formula, symmetry, theory, result
K2TiTeO6, Fm-3m, r2SCAN, average effective mass of the heavier carrier 1.86 m0; average effective mass m* of the heavier charge carrier relative to that of the lighter one 4.15
Tl2HfSnSe4, C2/c, r²SCAN+rVV10, average effective mass of the heavier carrier 0.35 m0